First-principles data

| compound | space group | theory | ordinary refractive index | refractive index for light polarized along the c axis | experiment |
|---|---|---|---|---|---|
| SrBr₂·6H₂O | P321, trigonal | DFT-r2SCAN | 1.598 | 1.551 | refractive index = 1.557 (single crystal, at 589 nm, in the basal plane), refractive index = 1.535 (single crystal, at 589 nm, along c) |